Computed values

* monoclinic Ag3LaGa2O6 in C2/m, no. 12: hybrid DFT (HSE06) mean Ga–neighbor distance (6 nearest neighbors) 2.028 Å, mean La–neighbor distance (6 nearest neighbors) 2.395 Å